DFT results

LaPd₈Bi₂ intermetallic [Immm] | r²SCAN | unit cell volume (22 atoms): 415.6 Å³
Zn₂Mg₂STe₃ [Pmm2] | r2SCAN-L | unit cell volume: 224.8 Å³ | number of formula units Z: 1
titanium vanadium carbide (TiVC₂) [P4/mmm] | GGA-PBEsol | unit cell volume: 37.09 Å³ | number of atoms in the cell: 4
rock-salt BaSe [Fm-3m] | SCAN | unit cell volume (8 atoms): 294.5 Å³ | volume per atom: 36.81 Å³